DFT results

(C4H10N2)(C6H6O2) (P-1) / r²SCAN+rVV10 / ratio of bulk modulus to shear modulus 2.36 / P-wave velocity VP 4.34 km s⁻¹ / transverse speed of sound 2.26 km s⁻¹ / Debye sound velocity vD 2.52 km s⁻¹ / characteristic Debye temperature Θ 378 K / minimum lattice thermal conductivity κ_min 1.2 W/m-K
Yb4Ru7Sb6 (Im-3m) / DFT (r2SCAN) (remark: metallic, and in good metals electrons carry most of the heat) / ratio of bulk modulus to shear modulus 1.65 / P-wave velocity VP 4.75 km s⁻¹ / transverse speed of sound 2.75 km s⁻¹ / Debye sound velocity vD 3.05 km s⁻¹ / characteristic Debye temperature Θ 340 K / minimum lattice thermal conductivity κ_min 0.80 W/m-K
InAl2As3 (Cc) / r²SCAN+rVV10 / ratio of bulk modulus to shear modulus 1.84 / P-wave velocity VP 5.24 km s⁻¹ / transverse speed of sound 2.94 km s⁻¹ / Debye sound velocity vD 3.27 km s⁻¹ / characteristic Debye temperature Θ 336 K / minimum lattice thermal conductivity κ_min 0.74 W/m-K
La8SnBi3Te4 (R-3m) / r²SCAN+rVV10 (remark: metallic, and in good metals electrons carry most of the heat) / ratio of bulk modulus to shear modulus 1.82 / P-wave velocity VP 3.70 km s⁻¹ / transverse speed of sound 2.08 km s⁻¹ / Debye sound velocity vD 2.32 km s⁻¹ / characteristic Debye temperature Θ 211 K / minimum lattice thermal conductivity κ_min 0.41 W/m-K
FePtO4 (Cmmm) / r²SCAN+U (remark: metallic, and in good metals electrons carry most of the heat) / ratio of bulk modulus to shear modulus 2.39 / P-wave velocity VP 6.19 km s⁻¹ / transverse speed of sound 3.21 km s⁻¹ / Debye sound velocity vD 3.59 km s⁻¹ / characteristic Debye temperature Θ 485 K / minimum lattice thermal conductivity κ_min 1.4 W/m-K
frolovite (calcium tetrahydroxyborate) / r²SCAN+rVV10 / ratio of bulk modulus to shear modulus 1.75 / P-wave velocity VP 6.22 km s⁻¹ / transverse speed of sound 3.54 km s⁻¹ / Debye sound velocity vD 3.94 km s⁻¹ / characteristic Debye temperature Θ 599 K / minimum lattice thermal conductivity κ_min 1.9 W/m-K
Ni3Pt2Cu3 (Pmmm) / DFT (r2SCAN) (remark: metallic, and in good metals electrons carry most of the heat) / ratio of bulk modulus to shear modulus 2.72 / P-wave velocity VP 4.85 km s⁻¹ / transverse speed of sound 2.41 km s⁻¹ / Debye sound velocity vD 2.71 km s⁻¹ / characteristic Debye temperature Θ 350 K / minimum lattice thermal conductivity κ_min 1.0 W/m-K
V4O3F9 (P1) / r²SCAN+U / ratio of bulk modulus to shear modulus 0.67 / P-wave velocity VP 5.07 km s⁻¹ / transverse speed of sound 3.58 km s⁻¹ / Debye sound velocity vD 3.88 km s⁻¹ / characteristic Debye temperature Θ 498 K / minimum lattice thermal conductivity κ_min 1.3 W/m-K
Mg6Rh2Cu (P42/mnm) / DFT (r2SCAN) (remark: metallic, and in good metals electrons carry most of the heat) / ratio of bulk modulus to shear modulus 2.88 / P-wave velocity VP 4.98 km s⁻¹ / transverse speed of sound 2.42 km s⁻¹ / Debye sound velocity vD 2.72 km s⁻¹ / characteristic Debye temperature Θ 317 K / minimum lattice thermal conductivity κ_min 0.83 W/m-K
NiFeTa4O12 (Cmmm) / r²SCAN+U / ratio of bulk modulus to shear modulus 2.26 / P-wave velocity VP 6.32 km s⁻¹ / transverse speed of sound 3.33 km s⁻¹ / Debye sound velocity vD 3.73 km s⁻¹ / characteristic Debye temperature Θ 492 K / minimum lattice thermal conductivity κ_min 1.4 W/m-K
Cd2Sn2SbAs3 (C2) / r²SCAN+rVV10 / ratio of bulk modulus to shear modulus 2.28 / P-wave velocity VP 3.87 km s⁻¹ / transverse speed of sound 2.04 km s⁻¹ / Debye sound velocity vD 2.28 km s⁻¹ / characteristic Debye temperature Θ 220 K / minimum lattice thermal conductivity κ_min 0.46 W/m-K
ScTi3Fe8 (R3m) / DFT (r2SCAN) (remark: metallic, and in good metals electrons carry most of the heat) / ratio of bulk modulus to shear modulus 1.60 / P-wave velocity VP 6.24 km s⁻¹ / transverse speed of sound 3.64 km s⁻¹ / Debye sound velocity vD 4.04 km s⁻¹ / characteristic Debye temperature Θ 504 K / minimum lattice thermal conductivity κ_min 1.3 W/m-K